{"compound": "Sc4ZnSnN2", "space_group": "P-6m2", "method": "DFT (r2SCAN)", "N_3d(EF) of Sc in states/(eV·Sc atom)": 0.88, "N_3d(EF) of Zn in states/(eV·Zn atom)": 0.015, "N_5s(EF) of Sn in states/(eV·Sn atom)": 0.023, "N_5p(EF) of Sn in states/(eV·Sn atom)": 0.21, "N_2p(EF) of N in states/(eV·N atom)": 0.055}
{"compound": "Cd3Sb2O8", "space_group": "I41/a", "method": "hybrid DFT (HSE06)", "calculated lowest direct bandgap [eV]": 2.27}
{"compound": "Ca₂YFe₆As₆", "space_group": "#139", "system": "u: 6.6, j: 0.65, double counting: fixed, bands: pbesol, kelvin: 600", "method": "PBEsol+DMFT at 600 K with U = 6.6 eV, J = 0.65 eV and a fixed double counting, paramagnetic", "calculated paramagnetic-phase band gap from dynamical mean-field theory [eV]": 0.0, "DMFT mass enhancement": 1.97, "DMFT electronic specific heat coefficient per formula unit [mJ/(mol K²)]": 101.8, "maximum persistent local magnetic moment along one axis in the paramagnetic state (DMFT) [μ_B]": 0.91, "largest instantaneous local magnetic moment along one axis from DMFT [μ_B]": 1.95}
{"compound": "cubic diamond (C)", "method": "PBE+D3", "elastic stiffness coefficient c33 [GPa]": 1068, "elastic stiffness coefficient c44 [GPa]": 574, "elastic stiffness coefficient c66 [GPa]": 574, "measured": "C44 575.8 GPa (diamond, single crystal, 298 K)"}
{"compound": "TlCuNpSe₃", "space_group": "#63", "method": "r2SCAN+rVV10", "magnitude of the Np spin magnetic moment with spin-orbit coupling [μ_B]": 2.91}
{"compound": "MgInGaTe₄", "space_group": "#82", "method": "r2SCAN+rVV10", "V/N [Å^3/atom]": 33.3}
{"compound": "LuNiAl₂", "space_group": "#63", "method": "DFT (r2SCAN)", "occupation n_3p per Al atom": 2.3, "mean energy of the filled aluminum 3p states measured from the Fermi level [eV]": -3.05}
{"compound": "hexagonal HfB₂", "system": "uniaxially strained by -1.5% along [11-20]", "method": "DFT (PBEsol)", "softest optical mode frequency at q = 0 (negative if unstable) [cm^-1]": 448.0}
{"compound": "HfNiPtAl", "space_group": "#216", "method": "DFT (r2SCAN)", "imaginary part of the interband dielectric function at 0.5 eV": 40, "imaginary part of the interband dielectric function at 0.75 eV": 56, "imaginary part of the interband dielectric function at 1 eV": 29, "imaginary part of the interband dielectric function at 1.25 eV": 15, "imaginary part of the interband dielectric function at 1.5 eV": 9.3, "imaginary part of the interband dielectric function at 2 eV": 8.8}
{"compound": "CeNdN₂", "space_group": "#166", "method": "DFT (r2SCAN)", "unscreened plasma frequency [eV]": 2.38, "root-mean-square Fermi velocity [×10⁵ m/s]": 2.60, "figure of merit ρ0λ [×10⁻¹⁶ Ω m²]": 26.5, "ωp,min [eV]": 1.89, "ωp,max [eV]": 2.59, "ρλ product along the best axis [×10⁻¹⁶ Ω m²]": 22.7}
{"compound": "Ag₆TeO₆", "space_group": "#148", "method": "DFT (r2SCAN)", "shear modulus [GPa]": 16.3, "modulus of elasticity in tension [GPa]": 45.3, "Poisson ratio (ν)": 0.39, "mass density [g/cc]": 7.78, "bulk modulus (K) [GPa]": 67.1, "A^U": 4.9}
{"compound": "C8H12Cu2O8P2", "space_group": "P21/c", "method": "r2SCAN+rVV10", "onset of opposite-spin states below the top of the valence band [eV]": 0.05, "fully spin-polarised energy range at the bottom of the conduction band [eV]": 0.10}
{"compound": "Hf₂ZrGaC", "space_group": "#63", "method": "DFT (r2SCAN)", "ΔHf [eV/atom]": -0.77}
{"compound": "CdZnSe2", "space_group": "P-4m2", "system": "Se on Zn's site", "method": "r2SCAN+rVV10 with HSE06 band edges", "remark": "further charges may be stable", "(2+/+) CTL above the VBM [eV]": 0.04, "(2+/+) CTL below the CBM [eV]": 1.80, "(+/0) CTL above the VBM [eV]": 0.45, "(+/0) CTL below the CBM [eV]": 1.39, "(0/2-) CTL above the VBM [eV]": 1.48, "(0/2-) CTL below the CBM [eV]": 0.36}
{"compound": "UTe₂Cl₂", "space_group": "#12", "method": "r2SCAN+rVV10", "V/N [Å^3/atom]": 31.8}
{"compound": "MoCo₂", "space_group": "#71", "method": "BLYP", "magnetization M [μB/atom]": 0.34}